compound	symmetry	method	volume-normalized absorption cross section of a small nanosphere in water (400–700 nm) [μm²/μm³]	volume-normalized absorption cross section of a small nanosphere in water (700–1350 nm) [μm²/μm³]
Hf3Rh4	R-3	r²SCAN	13	5.0
Mg$_{3}$Cu$_{7}$Zn$_{2}$	R$\bar{3}$m, no. 166	r²SCAN	21	1.6
CeOs$_{2}$B$_{2}$	Fddd, no. 70	r²SCAN	12	4.0
ZrRhPdAl	I$\bar{4}$m2, no. 119	r²SCAN	12	4.1
Pd$_{2}$ZnAl$_{8}$	C2/m, no. 12	r²SCAN	7.5	3.0
Y$_{2}$Pt$_{2}$Sn	Cmmm, no. 65	r²SCAN	16	7.5
Y$_{3}$Au$_{4}$	R$\bar{3}$, no. 148	r²SCAN	31	4.6
Pd7Sn3	C2/m	r²SCAN	20	5.1
MnF$_{3}$ (manganese(III) fluoride)	Pm$\bar{3}$m, no. 221	r2SCAN+U	33	32
Hf$_{2}$Ir	I4/mcm, no. 140	r²SCAN	15	5.1
Y6Te2S	C2/m	r2SCAN+rVV10	23	7.3
Ag$_{3}$Au$_{4}$Ga$_{4}$	P$\bar{1}$, no. 2	r²SCAN	13	2.3